- C₃Nb₂Zr (space group P3̄m1): DFT (r2SCAN) unit cell volume 70.79 Å³, number of atoms in the cell 6, volume per atom 11.80 Å³
- Co₅Cu₂ (space group Immm): DFT (PBEsol) unit cell volume (Z = 2) 149.1 Å³, volume per atom 10.65 Å³
- CdLaY₂ (space group P4/mmm): DFT-LDA cell volume 109.6 Å³, number of formula units Z 1
- BiCo₄In₄Sb₃ (space group P4̄3m): DFT (r2SCAN) cell volume 237.4 Å³, number of atoms in the cell 12
- Au₂Mg₃ (space group R3̄m): DFT (PBEsol) unit-cell volume (hexagonal axes) 290.6 Å³, number of atoms in the cell 15
- BeZnSi2As4 (space group I-4): hybrid DFT (HSE06) cell volume V (16 atoms) 323.4 Å³
- Cu₂Rh₁₃ (space group I4/mmm): DFT (r2SCAN) volume of the conventional unit cell 404.7 Å³, number of formula units Z 2
- AlIr₂Mg₂NiZr₃ (space group Amm2): DFT (r2SCAN) conventional cell volume 318.4 Å³, number of atoms in the cell 18